## BaPdO2 [P4/mmm, No. 123]
HSE06 hybrid DFT results
density: 7.25 g/cm³

## YAl2Ge2 [P-3m1, No. 164]
r2SCAN meta-GGA results
density: 4.62 g/cm³
energy above competing phases: -22 meV/atom
cohesive energy: 4.30 eV/atom
states at Fermi level: 0.30 per eV per atom

## CsAs4O6I [P6/mmm, No. 191]
optB86b-vdW results
density: 4.57 g/cm³
energy above competing phases: -47 meV/atom

## NaAuTe2 [P4/mbm, No. 127]
r2SCAN+rVV10 results
density: 6.70 g/cm³
energy above competing phases: 47 meV/atom
cohesive energy: 2.91 eV/atom

## BaMgTaN3 [Imm2, No. 44]
r2SCAN meta-GGA results
density: 7.34 g/cm³
cohesive energy: 5.63 eV/atom

## BaSbO3 [Fm-3m, No. 225]
r2SCAN meta-GGA results
density: 6.68 g/cm³
energy above competing phases: 70 meV/atom
cohesive energy: 4.82 eV/atom

## CaCu2In [R-3m]
r2SCAN meta-GGA results
density: 5.58 g/cm³
energy above competing phases: 100 meV/atom
cohesive energy: 3.27 eV/atom
states at Fermi level: 0.38 per eV per atom

## TaRuN [P4/nmm]
DFT (PBEsol) results
density: 13.90 g/cm³
mean distance to the nearest neighbour: 2.116 Å
lattice constant a: 2.999 Å
lattice constant c: 7.868 Å
mean distance from the Ru site to its first shell of neighbours: 2.098 Å